Computed values

* Ca2Fe2O5 in Pbam: r2SCAN+U cell volume V 214.4 Å³, number of atoms in the cell 18, volume per atom 11.91 Å³
* half-Heusler TaFeSb: DFT-r2SCAN cell volume V 206.8 Å³, number of formula units Z 4, volume per atom 17.23 Å³
* monoclinic VZr$_{2}$Se$_{2}$S$_{4}$ in C2/m, no. 12: r2SCAN+D3(BJ) cell volume V (18 atoms) 397.4 Å³
* trigonal La$_{3}$Al$_{4}$Si$_{6}$ in P-3m1, no. 164: DFT-r2SCAN cell volume V (13 atoms) 282.9 Å³, volume per atom 21.76 Å³
* Na2Te in Fm-3m: DFT-PBE cell volume V (Z = 4) 394.8 Å³
* trigonal SrPtV$_{2}$O$_{8}$ in P-3m1, no. 164: DFT-r2SCAN cell volume V (Z = 1) 178.1 Å³
* Ge4Si in C2/m: DFT-PBE cell volume V 463.2 Å³, number of formula units Z 4
* FeNiSi8 in Cmmm: DFT-r2SCAN cell volume V (20 atoms) 282.6 Å³